{"formula": "In2CrS4", "sg": "Imma", "xc": "r2SCAN + spin-orbit coupling", "magnetocrystalline anisotropy energy per unit volume [MJ/m³]": 0.28, "magnetocrystalline anisotropy energy [meV per magnetic atom]": 0.27}
{"formula": "CrCd₂Rb₃Cl₉", "sg": "C2/m", "xc": "r2SCAN + spin-orbit coupling", "magnetocrystalline anisotropy energy per unit volume [MJ/m³]": 0.15, "magnetocrystalline anisotropy energy [meV per magnetic atom]": 0.36, "total spin magnetisation (μ₀M_spin) [T]": 0.12}
{"formula": "MnSrLiCl₆", "sg": "C2", "xc": "r2SCAN + spin-orbit coupling", "magnetocrystalline anisotropy energy per unit volume [MJ/m³]": 0.29, "magnetocrystalline anisotropy energy [meV per magnetic atom]": 0.40, "anisotropy field [T]": 3.4, "κ (magnetic hardness)": 2.83, "BH_max limit [kJ/m³]": 9, "total spin magnetisation (μ₀M_spin) [T]": 0.21}
{"formula": "RuNi₅", "sg": "Pmmn", "xc": "r2SCAN + spin-orbit coupling", "magnetocrystalline anisotropy energy per unit volume [MJ/m³]": 0.13, "κ (magnetic hardness)": 0.42, "BH_max limit [kJ/m³]": 175, "total spin magnetisation (μ₀M_spin) [T]": 0.99}
{"formula": "MnCs₂Te₂", "sg": "Ibam", "xc": "r2SCAN + spin-orbit coupling", "magnetocrystalline anisotropy energy per unit volume [MJ/m³]": 0.045, "magnetocrystalline anisotropy energy [meV per magnetic atom]": 0.060}
{"formula": "IrCaF₆", "sg": "R3̄", "xc": "r2SCAN + spin-orbit coupling", "magnetocrystalline anisotropy energy per unit volume [MJ/m³]": -9.34, "magnetocrystalline anisotropy energy [meV per magnetic atom]": -7.0, "total spin magnetisation (μ₀M_spin) [T]": 0.10}
{"formula": "CrPdP", "sg": "P-62m", "xc": "r2SCAN + spin-orbit coupling", "magnetocrystalline anisotropy energy per unit volume [MJ/m³]": 0.16, "magnetocrystalline anisotropy energy [meV per magnetic atom]": 0.042, "anisotropy field [T]": 0.46, "κ (magnetic hardness)": 0.51, "BH_max limit [kJ/m³]": 150, "total spin magnetisation (μ₀M_spin) [T]": 0.87}
{"formula": "AgPt₃Pd₄", "sg": "C2/m", "xc": "r2SCAN + spin-orbit coupling", "magnetocrystalline anisotropy energy per unit volume [MJ/m³]": 3.04, "magnetocrystalline anisotropy energy [meV per magnetic atom]": 0.33, "κ (magnetic hardness)": 8.11, "BH_max limit [kJ/m³]": 12, "total spin magnetisation (μ₀M_spin) [T]": 0.24}
{"formula": "Mn₃LaGe₂", "sg": "P6₃/mmc", "xc": "r2SCAN + spin-orbit coupling", "magnetocrystalline anisotropy energy per unit volume [MJ/m³]": 0.78, "magnetocrystalline anisotropy energy [meV per magnetic atom]": 0.19, "anisotropy field [T]": 6.2, "κ (magnetic hardness)": 3.12, "BH_max limit [kJ/m³]": 20, "total spin magnetisation (μ₀M_spin) [T]": 0.32}
{"formula": "Fe₂VSc", "sg": "P4/mmm", "xc": "r2SCAN + spin-orbit coupling", "magnetocrystalline anisotropy energy per unit volume [MJ/m³]": -0.18, "magnetocrystalline anisotropy energy [meV per magnetic atom]": -0.022, "total spin magnetisation (μ₀M_spin) [T]": 0.38}
{"formula": "VOF", "sg": "Pnma", "xc": "r2SCAN + spin-orbit coupling", "magnetocrystalline anisotropy energy per unit volume [MJ/m³]": 0.12, "magnetocrystalline anisotropy energy [meV per magnetic atom]": 0.023, "total spin magnetisation (μ₀M_spin) [T]": 0.78}
{"formula": "CuPt₉Mn₂", "sg": "P4/mmm", "xc": "r2SCAN + spin-orbit coupling", "magnetocrystalline anisotropy energy per unit volume [MJ/m³]": -1.84, "magnetocrystalline anisotropy energy [meV per magnetic atom]": -1.0}
{"formula": "Ga₃Ni₂Co₃", "sg": "Pm", "xc": "r2SCAN + spin-orbit coupling", "magnetocrystalline anisotropy energy per unit volume [MJ/m³]": 0.21, "magnetocrystalline anisotropy energy [meV per magnetic atom]": 0.042, "anisotropy field [T]": 0.82, "κ (magnetic hardness)": 0.79, "BH_max limit [kJ/m³]": 84, "total spin magnetisation (μ₀M_spin) [T]": 0.65}
{"formula": "MnVAs", "sg": "P4/nmm", "xc": "r2SCAN + spin-orbit coupling", "magnetocrystalline anisotropy energy per unit volume [MJ/m³]": -0.69, "magnetocrystalline anisotropy energy [meV per magnetic atom]": -0.19}
{"formula": "Zn₂Ir₂Cr", "sg": "I4/mmm", "xc": "r2SCAN + spin-orbit coupling", "magnetocrystalline anisotropy energy per unit volume [MJ/m³]": 3.05, "magnetocrystalline anisotropy energy [meV per magnetic atom]": 1.3}
{"formula": "Rh₂CrMo", "sg": "I4/mmm", "xc": "r2SCAN + spin-orbit coupling", "magnetocrystalline anisotropy energy per unit volume [MJ/m³]": 2.16, "magnetocrystalline anisotropy energy [meV per magnetic atom]": 0.75}
{"formula": "CrTiGeO6", "sg": "P42nm", "xc": "r2SCAN + spin-orbit coupling", "magnetocrystalline anisotropy energy per unit volume [MJ/m³]": 0.10, "magnetocrystalline anisotropy energy [meV per magnetic atom]": 0.055}
{"formula": "MnNb₄Si", "sg": "P4/mcc", "xc": "r2SCAN + spin-orbit coupling", "magnetocrystalline anisotropy energy per unit volume [MJ/m³]": -0.46, "magnetocrystalline anisotropy energy [meV per magnetic atom]": -0.29}
{"formula": "MnAu3", "sg": "I4/mmm", "xc": "r2SCAN + spin-orbit coupling", "magnetocrystalline anisotropy energy per unit volume [MJ/m³]": 0.14, "magnetocrystalline anisotropy energy [meV per magnetic atom]": 0.058}
{"formula": "FeCr₂O₁₀N", "sg": "C2/m", "xc": "r2SCAN + spin-orbit coupling", "magnetocrystalline anisotropy energy per unit volume [MJ/m³]": 0.065, "magnetocrystalline anisotropy energy [meV per magnetic atom]": 0.071}
{"formula": "MnRb₂I₅", "sg": "I4mm", "xc": "r2SCAN + spin-orbit coupling", "magnetocrystalline anisotropy energy per unit volume [MJ/m³]": 0.67, "magnetocrystalline anisotropy energy [meV per magnetic atom]": 1.5, "total spin magnetisation (μ₀M_spin) [T]": 0.13}
{"formula": "KLi6WO6", "sg": "R-3m", "xc": "r2SCAN + spin-orbit coupling", "magnetocrystalline anisotropy energy per unit volume [MJ/m³]": -6.90, "magnetocrystalline anisotropy energy [meV per magnetic atom]": -6.0, "total spin magnetisation (μ₀M_spin) [T]": 0.08}
{"formula": "VMg₂Cl₆", "sg": "C2/m", "xc": "r2SCAN + spin-orbit coupling", "magnetocrystalline anisotropy energy per unit volume [MJ/m³]": 0.014, "magnetocrystalline anisotropy energy [meV per magnetic atom]": 0.017}
{"formula": "Cr₂Y₂Ge₂C", "sg": "C2/m", "xc": "r2SCAN + spin-orbit coupling", "magnetocrystalline anisotropy energy per unit volume [MJ/m³]": 0.074, "magnetocrystalline anisotropy energy [meV per magnetic atom]": 0.028}